Simulation summary

cubic BaF2 in Fm-3m
functional: r2SCAN+U ΔSCF estimate, scaled to measurement
estimated lowest Eu²⁺ 4f→5d absorption energy: 3.12 eV